r²SCAN+rVV10 predicts that an Im-3m Nb(110)/I4/mcm FeSn2(100) junction has a work of separation of 3.79 J/m2, a shortest distance across the interface of 2.38 Å and a ΔΦ (Nb relative to FeSn2) of 0.67 eV.
r²SCAN with HSE06 band edges gives a Se vacancy defect in tetragonal Ag2BeSiSe4 [No. 82] an emission linewidth at room temperature for electron capture by the +2 charge state of 0.39 eV.
r²SCAN+U predicts that orthorhombic Mn6O11F [No. 38] has a d ln μ/d ln V of the magnetic moment μ of 0.53 and a B of 223 GPa.
r²SCAN+rVV10 gives a (100)-oriented surface of cubic Ba3InO [No. 221] (outermost layer a half-occupied layer of Ba2O, subsurface BaIn) a mean tensile surface stress (τ11 + τ22)/2 of 0.8 N/m.
DFT-HSE06 predicts that trigonal CoInTeO6 [No. 149] has a calculated band gap of 3.40 eV.
DFT-r2SCAN gives tetragonal UCr2Si2 [No. 139] an EFG Vzz (Cr) of 1.87 ×10²¹ V/m², a η of the EFG at Cr of 0.00, a magnitude of CQ(Cr) of 6.77 MHz, a maximum chromium nuclear quadrupole resonance (NQR) frequency of 3.38 MHz, an EFG Vzz (Si) of 2.32 ×10²¹ V/m² and a η of the EFG at Si of 0.29.
DFT-r2SCAN predicts that a (100)-oriented surface of tetragonal IrPt [No. 129] (thickness t = 9.6 Å) has a DOS near EF (about ±0.2 eV) of 1.350 states/eV per atom.
DFT-r2SCAN gives La5Ge3 [P63/mcm] an EFG Vzz (Ge) of 7.39 ×10²¹ V/m², a η of the EFG at Ge of 0.23, a magnitude of CQ(Ge) of 35.0 MHz and a maximum germanium nuclear quadrupole resonance (NQR) frequency of 5.81 MHz.
DFT-PBEsol gives Rb6Te2SeS [P3] (remark: without LO-TO splitting) a highest phonon wavenumber at q = 0 (without LO–TO splitting) of 349 cm-1.
r²SCAN+rVV10 predicts that tetragonal Cs2SeI2Br4 [No. 139] has a me* (DOS) of 3.6 mₑ, a NC (300 K) of 1.7e+20 per cm³, a gap to the next-higher conduction band of 1.26 eV, an effective mass of holes of 0.11 mₑ, a mh* (DOS) of 2.3 mₑ and an effective density of states in the valence band at room temperature of 8.6e+19 per cm³.
DFT-r2SCAN gives orthorhombic ZrPtAu [No. 63] a 450 nm reflectance of 47 %, a 550 nm reflectance of 45 %, a 633 nm reflectance of 41 % and a 650 nm reflectance of 40 %.
r²SCAN+rVV10 gives trigonal Ta2MoTe2S4 [No. 156] a plasma frequency of 1.79 eV, an rms band velocity at the Fermi level of 2.12 ×10⁵ m/s, a product of resistivity and mean free path of 38.9 ×10⁻¹⁶ Ω m², a smallest principal plasma frequency of 0.22 eV, a ħω_p (max) of 2.19 eV and an electrical resistivity times electron mean free path (ρ·λ) for transport along the best axis of 26.2 ×10⁻¹⁶ Ω m².
DFT-HSE06 predicts that a (111)-oriented surface of monoclinic Y2Ti2O7 [No. 12] (outermost layer O, subsurface O and Y, from the bulk band edges) has a VBM depth below vacuum of 7.29 eV.
r²SCAN+U predicts that the (10-1) surface of CuNi2O3 [C2/m] has a VBM depth below vacuum of 5.13 eV.
DFT-r2SCAN gives β-MgAgSb an unscreened Drude plasma energy of 2.10 eV, a smallest principal value of unscreened ħω_p of 1.92 eV, an energy of the lowest plasmon mode of 13.01 eV, a solar-weighted absorptance of an optically thick sample of 55 %, a T_lum (film thickness 10 nm) of 21 % and a width of the photon-energy range with hyperbolic dispersion of 0.00 eV.
DFT-r2SCAN gives triclinic K2Pu3O8(TeO3)2 [No. 2] an energy above the convex hull of 20 meV/atom, a cohesive energy per atom of 4.89 eV per atom, a theoretical density of 6.04 g/cc and a spin-orbit-corrected formation energy per atom of -2.282 eV per atom.
DFT-r2SCAN gives a (100)-oriented surface of tetragonal FeCo3Al2 [No. 123] (outermost layer a half-occupied layer of FeAl2, subsurface 3 Co) a surface energy σ of 2.89 J/m2.
PBEsol on HSE06 bands + spin-orbit coupling predicts that p-type carriers in WZ InP has a total DOS mass md* at room temperature of 0.66 mₑ, an effective density of states N_eff at room temperature of 1.3 ×10¹⁹ per cm³, a model-predicted Seebeck coefficient α at a doping level of 1e18 cm⁻³ and T = 300 K of 420 uV/K, a calculated maximum power factor S²σ at room temperature of 16 μW/(cm K²), an ε_inf of 9.30 and a static dielectric constant of 12.0.
DFT-r2SCAN predicts that rhombohedral Y3O4 [No. 166] has a surface energy of the most stable facet and termination of 0.56 J/m2.
DFT-r2SCAN gives monoclinic NaGd(SO4)2 [No. 11] a Gd atomic magnetic moment μ(Gd) of 6.87 μB.
DFT-r2SCAN predicts that hexagonal ZrAu2Zn3 [No. 191] has a mean Zr Bader volume of 16.5 Å^3, a mean Au Bader volume of 20.9 Å^3 and a mean Zn Bader volume of 14.2 Å^3.
DFT-r2SCAN gives a (101)-oriented surface of orthorhombic GdPd [No. 63] a workfunction of 3.23 eV.
r²SCAN + spin-orbit coupling gives monoclinic AgPS3 [No. 12] an intrinsic thermopower along the most conductive direction at 900 K of -82 uV/K, a thermoelectric power of the undoped crystal along its second-best conducting axis at 900 K of -391 uV/K and an intrinsic thermopower along the third most conductive direction at 900 K of -35 uV/K.
r²SCAN+U predicts that orthorhombic SrV2O5 [No. 59] has a √⟨u²⟩ per Cartesian component for Sr at 0 K of 0.041 Å, a √⟨u²⟩ per Cartesian component for V at 0 K of 0.038 Å and a √⟨u²⟩ per Cartesian component for O at 0 K of 0.058 Å.